Within GAM, As2 Nb1 P2 Ta1 (#1) is found to have a conventional cell volume of 98.51 Å³, a number of formula units Z of 1 and a volume per atom of 16.42 Å³.

Mg1 S3 Zn2 (#115) was studied in PBEsol, where its conventional cell volume equals 243.2 Å³ and its number of formula units Z equals 2.